triclinic C4H8MgN2O8S in P-1, No. 2 / r²SCAN+rVV10 / electron DOS effective mass: 15 m0 / conduction band effective density of states Nc at 300 K: 1.5e+21 cm⁻³ / E_CB2 − E_CB1: 0.10 eV / hole eff. mass: 11 m0 / hole DOS effective mass: 11 m0 / valence band effective density of states Nv at 300 K: 9.4e+20 cm⁻³
monoclinic KLaTiS4 in P2_1/m, No. 11 / r²SCAN+rVV10 / electron DOS effective mass: 3.4 m0 / conduction band effective density of states Nc at 300 K: 1.6e+20 cm⁻³ / E_CB2 − E_CB1: 0.07 eV / hole eff. mass: 1.3 m0 / hole DOS effective mass: 2.8 m0 / valence band effective density of states Nv at 300 K: 1.2e+20 cm⁻³
monoclinic C16H6F4N4 in P2_1/c, No. 14 / r²SCAN+rVV10 / electron DOS effective mass: 6.8 m0 / conduction band effective density of states Nc at 300 K: 4.4e+20 cm⁻³ / E_CB2 − E_CB1: 0.13 eV / hole eff. mass: 4.8 m0 / hole DOS effective mass: 4.5 m0 / valence band effective density of states Nv at 300 K: 2.4e+20 cm⁻³
triclinic C9H14O3 in P-1, No. 2 / r²SCAN+rVV10 / electron DOS effective mass: 3.4 m0 / conduction band effective density of states Nc at 300 K: 1.6e+20 cm⁻³ / E_CB2 − E_CB1: 0.20 eV / hole eff. mass: 45 m0 / hole DOS effective mass: 20 m0 / valence band effective density of states Nv at 300 K: 2.3e+21 cm⁻³
Sr2Ca2P2O in I4/mmm / r2SCAN meta-GGA / electron DOS effective mass: 0.37 m0 / conduction band effective density of states Nc at 300 K: 5.5e+18 cm⁻³ / E_CB2 − E_CB1: 1.09 eV / hole eff. mass: 0.63 m0 / hole DOS effective mass: 2.6 m0 / valence band effective density of states Nv at 300 K: 1.1e+20 cm⁻³
monoclinic Li2PbRuF8 in C2/m, No. 12 / r2SCAN meta-GGA / electron DOS effective mass: 34 m0 / conduction band effective density of states Nc at 300 K: 4.9e+21 cm⁻³ / gap to the next-higher conduction band in the same spin channel: 0.07 eV / hole eff. mass: 18 m0 / hole DOS effective mass: 13 m0 / valence band effective density of states Nv at 300 K: 1.2e+21 cm⁻³
triclinic TlCu2PdCl8 in P-1, No. 2 / r²SCAN+rVV10 / electron DOS effective mass: 9.8 m0 / conduction band effective density of states Nc at 300 K: 7.7e+20 cm⁻³ / gap to the next-higher conduction band in the same spin channel: 0.14 eV / hole eff. mass: 2.3 m0 / hole DOS effective mass: 2.7 m0 / valence band effective density of states Nv at 300 K: 1.1e+20 cm⁻³
monoclinic TlRuH2F8 in C2/m, No. 12 / r²SCAN+rVV10 / electron DOS effective mass: 16 m0 / conduction band effective density of states Nc at 300 K: 1.7e+21 cm⁻³ / gap to the next-higher conduction band in the same spin channel: 0.01 eV / hole eff. mass: 2.6 m0 / hole DOS effective mass: 7.9 m0 / valence band effective density of states Nv at 300 K: 5.6e+20 cm⁻³
monoclinic Sc5Tc2O12 in C2/m, No. 12 / r2SCAN meta-GGA / electron DOS effective mass: 2.0 m0 / conduction band effective density of states Nc at 300 K: 7.2e+19 cm⁻³ / gap to the next-higher conduction band in the same spin channel: 0.00 eV / separation between Ec↑ and Ec↓: 0.41 eV / hole eff. mass: 5.6 m0 / hole DOS effective mass: 6.2 m0
monoclinic AmCm3(PO4)4 in Cm, No. 8 / r2SCAN meta-GGA / electron DOS effective mass: 16 m0 / conduction band effective density of states Nc at 300 K: 1.7e+21 cm⁻³ / gap to the next-higher conduction band in the same spin channel: 2.51 eV / separation between Ec↑ and Ec↓: 0.01 eV / hole DOS effective mass: 17 m0 / valence band effective density of states Nv at 300 K: 1.7e+21 cm⁻³
triclinic KMo2SbO8 in P-1, No. 2 / r2SCAN meta-GGA / electron DOS effective mass: 9.9 m0 / conduction band effective density of states Nc at 300 K: 7.8e+20 cm⁻³ / E_CB2 − E_CB1: 0.11 eV / hole eff. mass: 1.3 m0 / hole DOS effective mass: 3.2 m0 / valence band effective density of states Nv at 300 K: 1.4e+20 cm⁻³
orthorhombic Ba2MnPaS5 in Cmc2_1, No. 36 / r²SCAN+rVV10 / electron DOS effective mass: 0.75 m0 / conduction band effective density of states Nc at 300 K: 1.6e+19 cm⁻³ / gap to the next-higher conduction band in the same spin channel: 0.38 eV / hole DOS effective mass: 20 m0 / valence band effective density of states Nv at 300 K: 2.3e+21 cm⁻³ / separation of the two highest valence bands in the VBM spin channel: 0.00 eV